First-principles data

Eu2Os12As7 (P-6) was studied in PBE+U (remark: another spin order may be lower), where its total magnetic moment equals 13.34 μB/formula unit.

Within r²SCAN, B₃Ca₅FO₉ (Cm, monoclinic) is found to have a net magnetic moment of 0.00 μB per formula unit.

Li₃O₄Pu (I4/mmm, tetragonal) was studied in GGA-PBEsol (remark: other calculations of this phase find no net moment), where its magnetic moment equals 3.00 μB/formula unit.

CsLaO₇V₂ (P4/mmm, tetragonal) was studied in r²SCAN, where its net magnetic moment equals 0.01 μB/formula unit.

GeRu₂Si (Pmma, orthorhombic) was studied in r²SCAN, where its magnetic moment equals 0.00 μB/formula unit.

Cu2ZnBr4 (I-42m) was studied in HSE, where its magnetic moment per formula unit equals 0.00 μB.

Within r2SCANh, sulvanite-type copper tantalum selenide is found to have a net moment of 0.00 μB/formula unit.

Within r²SCAN, Y4ThN5 (C2/m) is found to have a magnetic moment of 0.00 μB per formula unit.

Ag₄CoCu₃ (P3m1, trigonal) was studied in r²SCAN (remark: another spin order may be lower), where its magnetic moment equals 1.93 μB per formula unit.

Within r²SCAN, BiCuNa₂ (Cmcm, orthorhombic) is found to have a total spin moment per formula unit of 0.00 μB.

Within r²SCAN, F₆FeV (R3̄, rhombohedral) is found to have a net magnetic moment of 7.00 μB per formula unit.

Within r²SCAN, Ba2Cd(PO4)2 (R-3m) is found to have a net moment of 0.00 μB/formula unit.

HoMgNi (P6̄2m, hexagonal) was studied in GGA-PBEsol (remark: 4f moments left out), where its net magnetic moment equals 0.00 μB per formula unit.

InLa₄RbTe₄ (P2/m, monoclinic) was studied in GGA-PBEsol, where its net magnetic moment equals 0.00 μB/formula unit.

Within revPBE, UN (Fm-3m) is found to have a total spin moment per formula unit of 1.39 μB.

Within r²SCAN, Ag₂Ba₂La (Pmma, orthorhombic) (remark: the magnetic order is undecided) is found to have a magnetic moment of 0.1 μB/formula unit.

Within r2SCAN+rVV10, AlF₄In (C2/c, monoclinic) is found to have a total spin moment per formula unit of 0.00 μB.

Within r²SCAN, Cd3CoCr8S16 (P63mc) is found to have a total spin moment per formula unit of 21.0 μB.

BrI₂Zr (C2/m, monoclinic) was studied in HSE, where its net magnetic moment equals 0.00 μB per formula unit.

rhombohedral BiFeO3 (R3c) was studied in MS2 (remark: not the ground state), where its total magnetic moment equals 1.00 μB per formula unit.

Within r2SCAN+D4, tellurium monoiodide (TeI) (C2/m, monoclinic) is found to have a total magnetic moment of 0.00 μB/formula unit.

Co₃Ga (I4/mmm, tetragonal) was studied in r²SCAN, where its total spin moment equals 4.98 μB per formula unit.

Within rSCAN, MoReTe₄ (P6̄m2, hexagonal) (remark: another spin order may be lower) is found to have a magnetic moment of 0.98 μB/formula unit.

Within optB86b-vdW, A15 Nb₃Pb (Pm3̄n, cubic) is found to have a net moment of 0.00 μB/formula unit.

As₂Ru₃ (P1̄, triclinic) was studied in r2SCAN+rVV10, where its net moment per formula unit equals 0.00 μB.

GaMo₆Rh (Pm3̄, cubic) was studied in r²SCAN, where its magnetic moment equals 0.00 μB per formula unit.

Within GGA-PBEsol, BaLa₂Ru (Pmmn, orthorhombic) is found to have a total magnetic moment of 0.00 μB per formula unit.

Within r²SCAN, C₄MoNbZr₂ (P6̄m2, hexagonal) is found to have a net magnetic moment of 0.00 μB per formula unit.

S₂Te₂VW (P3m1, trigonal) was studied in HSE12 (remark: another spin order may be lower), where its magnetic moment equals 1.00 μB per formula unit.

Within r²SCAN, Fe₃O₈ (R3̄m, rhombohedral) (remark: the magnetic order is undecided) is found to have a net moment of 5.48 μB per formula unit.

Fe₄O₇Sr (P3̄1c, trigonal) was studied in r²SCAN, where its net moment equals 0.00 μB per formula unit.

N₄ThTi₂ (P2₁/m, monoclinic) was studied in r²SCAN, where its net moment equals 0.00 μB/formula unit.